DFT results

According to r2SCAN, LiS₂Sc (R3̄m, no. 166) has a volume of the conventional unit cell (hexagonal axes, Z = 3) of 215.2 Å³.

According to rev-vdW-DF2, Se₄SnW (P6̄m2, no. 187) has a unit cell volume of 138.6 Å³, a number of atoms in the cell of 6 and a volume per atom of 23.10 Å³.

At the r2SCAN level, wulfenite (MoO₄Pb) (I4₁/a, no. 88) shows a cell volume V of 359.8 Å³ and a number of formula units Z of 4.

At the EAM (force field) level, Co3PdNi (Cmcm) shows a unit cell volume (Z = 4) of 239.7 Å³.

According to PBEsol, Hf (Cmcm, no. 63) has a unit cell volume of 86.12 Å³ and a number of atoms in the cell of 4.

At the MACE-MPA-0 (machine-learned potential) level, Pb3ZrHf2O9 (P-3m1) shows a volume of the unit cell (Z = 1) of 219.4 Å³.

At the r2SCAN level, Ba₂GaSn₃ (Cm, no. 8) shows a conventional cell volume of 407.8 Å³, a number of formula units Z of 2 and a volume per atom of 33.98 Å³.

At the r2SCAN level, TaHf2NbSi4 (Pmmm) shows a unit-cell volume of 131.9 Å³, a number of formula units Z of 1 and a volume per atom of 16.49 Å³.

At the PBE level, ordered Ga₀.₇₅In₀.₂₅N (P3m1, no. 156) shows a conventional cell volume of 103.7 Å³, a number of atoms in the cell of 8 and a volume per atom of 12.97 Å³.

According to HISS, SrAg2PbS4 (I-42m) (remark: doubtful: the cells may differ in a second way, such as a distortion that only some of them made, so their differences needn't come from the stated change) has a conventional cell volume of 375.5 Å³ and a number of atoms in the cell of 16.

According to PET-OMAD-S (machine-learned potential), PbTe₃Tl₄ (I4/mcm, no. 140) has a unit cell volume of 997.2 Å³ and a number of atoms in the cell of 32.

According to PBE+U, CrLi₂Na₆O₆ (R3̄, no. 148) has a conventional cell volume (hexagonal axes) of 531.0 Å³ and a number of formula units Z of 3.

At the MACE-MPA-0 (machine-learned potential) level, AlCuPtZr (F4̄3m, no. 216) shows a unit cell volume (16 atoms) of 258.8 Å³.

According to PBEsol, cotunnite (Cl₂Pb) has a unit cell volume (Z = 4) of 306.3 Å³ and a volume per atom of 25.53 Å³.

At the SevenNet-0 (machine-learned potential) level, CeCo2Ge2 (I4/mmm) shows a cell volume (Z = 2) of 165.2 Å³ and a volume per atom of 16.52 Å³.

According to PET-OMat-S (machine-learned potential), AgPrSb₂ (P4/nmm, no. 129) has a conventional cell volume (8 atoms) of 209.5 Å³.

At the PBEsol level, Fe₄Ni₄Pt₅ (I4/m, no. 87) shows a cell volume (26 atoms) of 330.3 Å³ and a volume per atom of 12.70 Å³.

According to r2SCAN, BiBrO₂Pb (I4mm, no. 107) has a cell volume V (Z = 2) of 207.3 Å³.

According to PBE, GeIr₂Pt₂Si₃ (Pm, no. 6) has a conventional cell volume of 122.4 Å³ and a number of formula units Z of 1.

According to r2SCAN, Rh10As4P (R-3m) has a unit cell volume (hexagonal axes) of 678.6 Å³, a number of atoms in the cell of 45 and a volume per atom of 15.08 Å³.

According to r2SCAN, Mg4CuAu2 (R-3m) has a volume of the unit cell (hexagonal axes, 21 atoms) of 387.0 Å³.

According to r2SCAN, GeMg₃₁O₄₀Zn₈ (P4/m, no. 83) has a cell volume V (80 atoms) of 760.8 Å³.

According to HSE06, AuCl₂Cs₄H (P2/m, no. 10) has a unit cell volume (8 atoms) of 349.6 Å³.

According to r²SCAN+U, F₆FeLi₃ (C2, no. 5) has a unit cell volume (20 atoms) of 212.6 Å³ and a volume per atom of 10.63 Å³.

At the HSE06 level, CuGeLiS₄Zn (I4̄, no. 82) shows a volume of the unit cell (16 atoms) of 309.4 Å³.

According to SOGGA, ordered Ta₀.₅Nb₀.₅As₀.₅P₁.₅ (Cm, no. 8) has a cell volume V of 191.3 Å³ and a number of atoms in the cell of 12.

At the r2SCAN level, B₂K₂O₁₃S₃ (P1, no. 1) shows a unit cell volume of 311.0 Å³, a number of formula units Z of 1 and a volume per atom of 15.55 Å³.

At the r²SCAN+D3(BJ) level, CO2 (P42/mnm) (remark: doubtful: two programs disagree under rVV10) shows a volume of the conventional unit cell of 83.86 Å³ and a number of formula units Z of 2.

According to r2SCAN, ordered Ba₀.₁₂₅Sr₀.₈₇₅TiO₃ (Pm3̄m, no. 221) has a unit cell volume of 481.2 Å³, a number of atoms in the cell of 40 and a volume per atom of 12.03 Å³.

According to PET-OMAD-S (machine-learned potential), Cs₂I₆PbSn (P4/m, no. 83) has a unit cell volume (10 atoms) of 459.0 Å³.

According to r2SCAN, Hf2BN (Cmcm) has a unit cell volume (Z = 4) of 196.2 Å³.

At the r2SCAN level, AgMo₂O₈Sc (P3̄m1, no. 164) shows a unit cell volume (Z = 1) of 187.0 Å³ and a volume per atom of 15.58 Å³.